Simulation summary

When orthorhombic Fe₅Ga₃ [Cmmm, orthorhombic] is calculated with DFT (r2SCAN), the volume is 13 Å³ per atom.